First-principles data

r²SCAN gives Na2Ag2NpSe4 (space group C2/m) a valence-band separation E_v1 − E_v2 within the VBM spin channel of 0.32 eV.
r2SCAN+rVV10 gives Ba2Pd6BiSb (space group C2/m) a DOS(E_F) (with SOC) of 0.41 per eV per atom.
r²SCAN predicts that SiO2 (space group C2221) has a bulk elastic modulus of 20 GPa. As measured, SiO2 (amorphous, fused silica) has a bulk modulus of 36.9 GPa (Corning 7940).
SCAN gives BaCaAuSb (space group F-43m) a formation energy from the elements of -1.00 eV atom⁻¹.
r2SCAN+rVV10 predicts that SrGa2Te2Se2 (space group Cccm) has a bulk elastic modulus of 30 GPa.
r²SCAN predicts that SrMnS2 (space group P21/c) (remark: has imaginary modes) has a phonon ω_min (imaginary modes negative) of -17 1/cm, a max. phonon frequency of 401 1/cm and a highest zone-centre LO frequency of 401 1/cm.
r²SCAN gives Ce2S3F (space group Ibam) a formation energy from the elements of -2.63 eV atom⁻¹.
r²SCAN predicts that MgCd2S3 (space group Immm) (+1.5% [010]/[001] shear strain) (remark: without LO-TO splitting) has a maximum zone-center phonon frequency (no LO-TO splitting) of 262 1/cm.
WC predicts that Ba2SrIn2As4 (space group C2/m) (remark: doubtful: it includes the strain energy of another functional's geometry) has a formation energy from the elements of -0.85 eV atom⁻¹.
r²SCAN predicts that ZrIr6Al5 (space group Cmmm) has an orbital-resolved DOS at E_F for Zr 4d (eV⁻¹ per Zr atom) of 0.21, an orbital-resolved DOS at E_F for Ir 5d (eV⁻¹ per Ir atom) of 0.28 and an orbital-resolved DOS at E_F for Al 3p (eV⁻¹ per Al atom) of 0.10.
r²SCAN predicts that La2As4O9 (space group P-1) has a bulk elastic modulus of 31 GPa.
PBE0 gives rock-salt CrN a formation energy from the elements of -0.80 eV atom⁻¹. As measured, CrN (Fm-3m) has a formation enthalpy of -0.627 eV/atom (298 K).
r²SCAN predicts that UPd2Pb2 (space group I4/mmm) has a formation energy from the elements of -0.17 eV atom⁻¹.
r²SCAN gives the (001) surface of Ta6S (space group C2/c) (ending in TaS over Ta) an outward shift δz of outer Ta atoms with respect to mid-slab of -0.27 Å and an outward shift δz of outer S atoms with respect to mid-slab of 0.12 Å.
HSE06 + SOC gives Ge/In0.3125Ga0.6875P on Ge(110) a valence band discontinuity ΔE_v (positive if higher in Ge) of 0.965 eV, a calculated band gap of Ge of 0.716 eV and a calculated band gap of In0.3125Ga0.6875P of 1.93 eV.
r²SCAN gives Co3Al3Si4 (space group Im-3m) a volume per atom of 13.0 Å^3/atom.